Simulation summary

compound & space group & theory & result \\
\hline
MgPt2 & Cmcm & r2SCAN & unit-cell volume 185.3 Å³; number of atoms in the cell 12 \\
MgSc2Sn2 & #127 & PBEsol & cell volume 226.2 Å³; number of atoms in the cell 10 \\
MgGa2TiO6 & #13 & r2SCAN & conventional cell volume (40 atoms) 415.2 Å³ \\
HfTiAgCu & #99 & PET-OMat-S (machine-learned potential) & unit cell volume 68.08 Å³; number of atoms in the cell 4 \\
Al3N2As & P63mc & r2SCAN & cell volume V (Z = 2) 165.9 Å³ \\
Cd4ZnSTe4 & #160 & HISS & cell volume V (hexagonal axes) 943.0 Å³; number of formula units Z 3 \\
V2AgAl & #123 & r2SCAN & unit cell volume 179.5 Å³; number of formula units Z 3 \\
Mg3CaO4 & #47 & r2SCAN & unit-cell volume 84.06 Å³; number of formula units Z 1; volume per atom 10.51 Å³ \\